Computed values

Task: estimate the DFT (r2SCAN) result for TaW2Ge (space group P42/n).
Answer: volume of the conventional unit cell 513.3 Å³ and number of formula units Z 8

Q: What does DFT-PBEsol give for ZnO (zinc(II) oxide)?
A: The volume of the conventional unit cell (4 atoms) is 47.11 Å³.

Task: estimate the r2SCAN+SOC result for monoclinic Ba<sub>3</sub>Pt<sub>3</sub>AlZn<sub>2</sub>In<sub>3</sub> (space group Cm).
Answer: unit cell volume 639.3 Å³, number of atoms in the cell 24 and volume per atom 26.64 Å³

Q: What does optB86b-vdW give for Sc2Te (space group I4/mmm)?
A: The conventional cell volume (12 atoms) is 268.0 Å³ and the volume per atom is 22.33 Å³.

Task: estimate the r2SCAN+U result for trigonal Na<sub>2</sub>LaTi<sub>2</sub>RuO<sub>9</sub> (space group P-3c1).
Answer: unit cell volume (30 atoms) 341.4 Å³ and volume per atom 11.38 Å³

Q: What does DFT (LDA) give for hexagonal Mg<sub>2</sub>Ge (dimagnesium germanide) (space group P-62m)?
A: The conventional cell volume (9 atoms) is 174.7 Å³.

Task: estimate the PET-OMAD-S (machine-learned potential) result for orthorhombic ordered Zr<sub>1.5</sub>Ti<sub>0.5</sub>WSi<sub>2</sub> (space group Amm2).
Answer: conventional cell volume 322.3 Å³ and number of atoms in the cell 20

Q: What does PET-OMAD-S (machine-learned potential) give for rhombohedral Al<sub>7</sub>P<sub>2</sub>AsSb<sub>4</sub> (space group R3m)?
A: The unit cell volume (hexagonal axes) is 1072 Å³ and the number of formula units Z is 3.

Q: What does PET-OMat-S (machine-learned potential) give for WMoPt2 (space group P4/mmm)?
A: The volume of the unit cell (4 atoms) is 61.92 Å³.

Task: estimate the vdW-DF3-opt2 result for rhombohedral CuGePS (space group R3m).
Answer: unit cell volume (hexagonal axes) 226.0 Å³, number of formula units Z 3 and volume per atom 18.83 Å³

Task: estimate the DFT-PBE result for cubic ZnTiRh<sub>2</sub> intermetallic (space group Fm-3m).
Answer: unit cell volume (16 atoms) 227.0 Å³

Task: estimate the hybrid DFT (HSE06) result for cubic Sr<sub>2</sub>ZnSeO<sub>6</sub> (space group Fm-3m).
Answer: volume of the unit cell 462.1 Å³ and number of formula units Z 4

Q: What does DFT-PBEsol give for cubic PdZn<sub>2</sub>Al intermetallic (space group F-43m)?
A: The cell volume V is 224.3 Å³, the number of formula units Z is 4 and the volume per atom is 14.02 Å³.

Task: estimate the DFT (r2SCAN) result for RbNaDy2O4 (space group P63mc).
Answer: unit cell volume (16 atoms) 248.3 Å³

Task: estimate the r2SCAN+rVV10 result for tetragonal Mg<sub>5</sub>Bi<sub>2</sub>Sb<sub>8</sub> (magnesium bismuth antimonide) (space group I4<sub>1</sub>22).
Answer: cell volume (60 atoms) 1868 Å³ and volume per atom 31.14 Å³

Q: What does r2SCAN+U give for Co2TeO6 (space group P-31m)?
A: The volume of the unit cell is 83.61 Å³ and the number of atoms in the cell is 9.

Q: What does revTPSS give for tetragonal YSi<sub>3</sub> (yttrium silicide) (space group I4/mmm)?
A: The unit-cell volume (32 atoms) is 549.8 Å³.

Task: estimate the TM result for monoclinic ScHf<sub>2</sub>Zr<sub>2</sub> intermetallic (space group C2/m).
Answer: unit cell volume (Z = 2) 225.5 Å³ and volume per atom 22.55 Å³

Task: estimate the DFT-PBEsol result for CeOsSi3 (space group I4mm).
Answer: unit cell volume 172.3 Å³ and number of formula units Z 2

Q: What does SevenNet-0+D3(BJ) (machine-learned potential) give for Ti2N2O (space group Cmc21)?
A: The conventional cell volume (Z = 4) is 306.8 Å³ and the volume per atom is 15.34 Å³.

Q: What does DFT (LDA) give for trigonal Al<sub>2</sub>InN<sub>3</sub> (aluminum indium nitride) (space group P-3m1)?
A: The volume of the conventional unit cell (6 atoms) is 57.04 Å³.

Q: What does r2SCAN+U give for LiV2O2(BO3) (space group P21/c)?
A: The unit cell volume (36 atoms) is 335.2 Å³.

Task: estimate the DFT (LDA) result for KZnAs (space group P63/mmc).
Answer: volume of the conventional unit cell 146.5 Å³, number of atoms in the cell 6 and volume per atom 24.42 Å³

Task: estimate the GFN1-xTB (tight binding) result for tetragonal HfSi<sub>2</sub>N<sub>4</sub> (space group I-42d) (remark: doubtful: it relaxed to a cell whose proportions differ from the given one's by over 8%).
Answer: unit-cell volume 323.5 Å³ and number of formula units Z 4